Calculated properties

r2SCAN with HSE06 band edges gives In on Zn's site in K3Zn2F7 in I4/mmm (in the growth that favours it most) an energy of defect formation with the Fermi level at the gap centre of -0.06 eV.
r2SCAN with HSE06 band edges predicts that a P antisite on the Ga site in Ga2 P4 Sr3 in C2/c, monoclinic (at the chemical potential limit most favorable to the defect) (remark: further charges may be stable) has an energy of defect formation with the Fermi level at the gap centre of 1.24 eV.
r2SCAN with HSE06 band edges predicts that Ga on Se's site in beta-Ga2Se3 in Cc (site 4a at 0.13 0.41 0.36, in the growth that favours it most) (remark: further charges may be stable) has an energy of defect formation with the Fermi level at the gap centre of 2.11 eV.
r2SCAN+rVV10 with HSE06 band edges gives N at the Te position in Cd1 Cu2 Ge1 Se3 Te1 in Cm, monoclinic (at the chemical potential limit most favorable to the defect) an energy of defect formation with the Fermi level at the gap centre of 2.57 eV.
r2SCAN with HSE06 band edges predicts that a Se antisite on the S site in ordered BeSe0.5S0.5 in I-42d, tetragonal (at the chemical potential limit most favorable to the defect) has an energy of defect formation with the Fermi level at the gap centre of 0.03 eV.
r2SCAN with HSE06 band edges gives a Mn interstitial defect in ferroelectric orthorhombic hafnia (at the chemical potential limit most favorable to the defect) (remark: further charges may be stable) an energy of defect formation with the Fermi level at the gap centre of 3.19 eV.
r2SCAN+rVV10 with HSE06 band edges predicts that Te at the Sb position in Al1 Sb3 Sr3 in Cmce, orthorhombic (at (0.16, 0.21, 0.62), Wyckoff 16g, synthesis conditions most conducive to this defect) (remark: further charges may be stable) has an energy of defect formation with the Fermi level at the gap centre of 0.53 eV.
r2SCAN with HSE06 band edges gives S vacancy in SrAg2SiS4 in I222 (in the growth that favours it most) (remark: further charges may be stable) an energy of defect formation with the Fermi level at the gap centre of 1.62 eV.
r2SCAN+rVV10 with HSE06 band edges gives a Te self-interstitial in Ba1 Ca5 Te6 in C2/m, monoclinic (at the chemical potential limit most favorable to the defect) an energy of defect formation with the Fermi level at the gap centre of 1.80 eV.
r2SCAN with HSE06 band edges predicts that interstitial Sc in Sc2Mo3O12 in Pbcn (in the growth that favours it most) (remark: further charges may be stable) has an energy of defect formation with the Fermi level at the gap centre of 0.09 eV.
r2SCAN with HSE06 band edges gives S on O's site in Ag2CO3 in P21/m (site 2e at 0.97 0.25 0.96, in equilibrium with the phases into which the crystal would decompose) an energy of defect formation with the Fermi level at the gap centre of 3.99 eV.
r2SCAN with HSE06 band edges gives Mg at the In position in Ag2 In2 S5 Zn1 in Cm, monoclinic (2a site at x = 0.81, y = 0, z = 0.8, growth conditions giving the lowest defect formation energy) an energy of defect formation with the Fermi level at the gap centre of -0.02 eV.
r2SCAN with HSE06 band edges gives N on O's site in Bi2Pt2O7 in Fd-3m (site 48f at 0.42 0.12 0.12, in equilibrium with the phases into which the crystal would decompose) an energy of defect formation with the Fermi level at the gap centre of 2.71 eV.
r2SCAN with HSE06 band edges predicts that Ho on Pd's site in PdSe in P42/mbc (site 8g at 0.11 0.61 0.25, in the growth that favours it most) (remark: further charges may be stable) has an energy of defect formation with the Fermi level at the gap centre of 0.65 eV.
r2SCAN+rVV10 with HSE06 band edges gives a vacancy on the As sublattice in As2 Ba1 Ga2 in P2_1/c, monoclinic (4e position (0.29, 0.11, 0.97), grown under conditions most conducive to this defect) an energy of defect formation with the Fermi level at the gap centre of 1.70 eV.
r2SCAN+rVV10 with HSE06 band edges predicts that a H interstitial defect in In1 S1 Sb1 in C2/m, monoclinic (at the chemical potential limit most favorable to the defect) has an energy of defect formation with the Fermi level at the gap centre of 1.82 eV.